Calculated properties

r²SCAN with HSE06 band edges run on Si₂(CN₂)N₂ (Aea2, #41), indium atom occupying a carbon lattice site (In_{C}), in equilibrium with the competing phases the host would decompose into (remark: further charges may be stable) finished: defect formation enthalpy with the Fermi energy at midgap = 4.26 eV
r²SCAN+rVV10 run on Rb₃Pa₂NpTe₆ (C2/m, #12) finished: E_f = -1.23 eV atom⁻¹
r2SCAN run on Ti₂VIr₃ (Pmmm, #47) finished: ρλ along the worst axis = 21.4 ×10⁻¹⁶ Ω m², transport spin polarization = -8 %
r²SCAN+U run on Rb₂PuF₅ (Pnma, #62) finished: 4p orbital population per Rb atom (occupied states) = 6.0, centre of gravity of the occupied Rb 4p states with respect to the top of the valence band = -10.76 eV, 6d orbital population per Pu atom (occupied states) = 0.9, centre of gravity of the occupied Pu 6d states with respect to the top of the valence band = -5.71 eV, 5f orbital population per Pu atom (occupied states) = 5.2, centre of gravity of the occupied Pu 5f states with respect to the top of the valence band = -0.46 eV
r²SCAN+rVV10 run on MgMnSe₂ (P-4m2, #115), T/K = 300 finished: lattice contribution to the thermal conductivity along a within one grain of size 100 nm = 6.2 W/(m K), grain-interior phonon thermal conductivity parallel to b at 100 nm grain size = 6.2 W/(m K), intragranular κ_lat along the c axis (grain size 100 nm) = 5.6 W/(m K)
r²SCAN+rVV10 run on Pbcn Mo2C(010) on R-3c Al2O3(01-12) finished: minimum interfacial distance = 2.13 Å, interface dipole potential step ΔV = 0.376 eV
r2SCAN run on Bi₃TeO₇ (C222₁, #20) finished: shortest Te–O bond length = 1.98 Å, shortest Bi–O bond length = 2.24 Å
HSE06+D3 run on anduoite (RuAs₂) finished: E_f = -0.65 eV atom⁻¹
rVV10 run on ordered W₀.₇₅Mo₀.₂₅Te₂ (P-6m2, #187) finished: lowest zone-centre optic mode frequency (negative when imaginary) = 14.57 cm-1
r²SCAN+rVV10 run on C6H4CuN5 (P-1) finished: mean Cu Bader volume = 14.4 Å3, mean C Bader volume = 9.5 Å3, mean N Bader volume = 12.2 Å3, mean H Bader volume = 6.5 Å3
r2SCAN run on Ba2MgO3 (C2/c), (001) surface, ending in O over Ba finished: γ_surf = 0.79 J m-2
HSE06 run on ordered LuSe₀.₈S₀.₂ (I4/mmm, #139) finished: density of electronic states g(E) within roughly 0.2 eV on either side of the Fermi level = 0.313 states/eV per atom
r2SCAN run on IrGe₂ (I4/mcm, #140) finished: plasma frequency ωp = 5.50 eV, root-mean-square Fermi velocity = 7.91 ×10⁵ m/s, product of resistivity and mean free path = 13.8 ×10⁻¹⁶ Ω m², lowest Drude plasma frequency = 4.79 eV, maximum Drude plasma frequency = 5.82 eV, figure of merit ρλ along the optimal transport axis = 12.6 ×10⁻¹⁶ Ω m²
r²SCAN+rVV10 shifted to the HSE06 gap run on K₂InCl₄F (P4/mmm, #123) finished: n∞ = 1.61, ε_inf = 2.61, real refractive index (589 nm) = 1.63, double refraction at long wavelengths = 0.066, optical anisotropy Δn (589 nm) = 0.072, Abbe number Vd = 45
PBEsol run on Sb₃GaP₄ (P3m1, #156), keeping the In₃GaP₄ lattice finished: lowest zone-centre optic mode frequency (negative when imaginary) = -54.42 cm-1
r²SCAN+rVV10 shifted to the HSE06 gap run on C₂₀H₂₈NiS₆ (P-1, #2) finished: refractive index for 589 nm light polarised at an angle of 37° to the a-axis = 1.43, index of refraction at 589 nm along a principal axis tilted 26° from b = 1.73, refractive index at 589 nm at 17° to the c axis = 1.99